At the r2SCAN+U level, MgNiCm2O6 (R-3) shows an E_above_hull of 51 meV/atom, a density of 10.11 g cm⁻³, a total magnetization of 0.00 μB per formula unit and a formation energy per atom including spin-orbit coupling of -2.671 eV per atom. At the DFT (r2SCAN) level, Zr3Zn3C (Fd-3m) shows an EFG V_zz (Zr) of -12.8 ×10²¹ V/m², a η of the EFG at Zr of 0.17, a magnitude of the Zr quadrupole coupling constant of 54.6 MHz, a frequency of the uppermost Zr NQR line of 16.3 MHz, an EFG V_zz (C) of -0.28 ×10²¹ V/m² and a η of the EFG at C of 0.00. At the DFT (r2SCAN) level, the (112) face of AlCu3Se4 (I-42m) (outermost layer 4 Se, subsurface Cu3Al) shows an electron work function of 6.17 eV. At the r2SCAN+rVV10 level, Sr6Bi3O (Cmc21) shows a mean Bader basin volume V_Bader of Sr of 25.0 Å^3, a mean Bader basin volume V_Bader of Bi of 72.4 Å^3 and a mean Bader basin volume V_Bader of O of 23.9 Å^3.